compound  functional  Fermi-level density of states g(E<sub>F</sub>) in the presence of SOC [per eV per atom]
α-ThSi<sub>2</sub>  DFT (r2SCAN)  0.69